According to HSE, RbCsAsH (space group Cm, #8) has a theoretical minimum direct energy gap of 1.91 eV and a theoretical band-gap energy (incl. SOC) of 1.68 eV.
According to HSE, Cr(PO4)(OH) (space group P-1) has a theoretical minimum direct energy gap of 1.71 eV.
According to HSE, CuRb2ICl3 (space group Aea2, #41) has a theoretical minimum direct energy gap of 2.34 eV and a theoretical band-gap energy (incl. SOC) of 2.31 eV.
According to r²SCAN+rVV10, Bi2SiSe5 (space group P21/c) has a theoretical minimum direct energy gap of 1.12 eV.